Computed values

formula; symmetry; theory; result
FeSi4P4; P1; r²SCAN; "largest longitudinal e 0.25 C/m²; largest longitudinal d 1.4 pC/N; largest shear d 2.4 pC/N; size of hydrostatic d 1.1 pC/N; largest longitudinal g 8.5 mV m/N; largest thickness coupling k2 0.2 %"
Sr3GeO5; I4cm; r²SCAN; "largest longitudinal e 2.09 C/m²; largest longitudinal d 17.8 pC/N; largest shear d 15.3 pC/N; size of hydrostatic d 11.9 pC/N; largest longitudinal g 64.0 mV m/N; largest thickness coupling k2 11.6 %"
AlPO4; C2; r²SCAN; "largest longitudinal e 0.06 C/m²; largest longitudinal d 1.6 pC/N; largest shear d 2.3 pC/N; largest longitudinal g 50.4 mV m/N; largest thickness coupling k2 0.3 %; largest shear thickness coupling k2 0.2 %"
yttrium tin fluoride YSnF7; P21; r²SCAN; largest longitudinal e 0.35 C/m²
potassium zinc arsenide KZnAs; P-6m2; r²SCAN+rVV10 and r²SCAN; "largest longitudinal e 0.12 C/m²; largest longitudinal d 1.5 pC/N; largest shear d 2.9 pC/N; size of hydrostatic d 0.0 pC/N; largest longitudinal g 11.7 mV m/N; largest thickness coupling k2 0.1 %"
α-AlAsO4; -; r²SCAN; "largest longitudinal e 0.19 C/m²; largest longitudinal d 4.6 pC/N; largest shear d 9.3 pC/N; size of hydrostatic d 0.0 pC/N; largest longitudinal g 103 mV m/N; largest thickness coupling k2 1.5 %"
AgGaSnSe4; I-4; r²SCAN+rVV10 and r²SCAN; "largest longitudinal e 0.22 C/m²; largest longitudinal d 5.1 pC/N; largest shear d 13.1 pC/N; size of hydrostatic d 0.0 pC/N; largest longitudinal g 53.5 mV m/N; largest thickness coupling k2 0.8 %"
yttrium bismuth oxide YBiO3; R3c; r²SCAN; "largest longitudinal e 3.87 C/m²; largest longitudinal d 93.4 pC/N; largest shear d 169 pC/N; size of hydrostatic d 54.5 pC/N; largest longitudinal g 166 mV m/N; largest thickness coupling k2 51.1 %"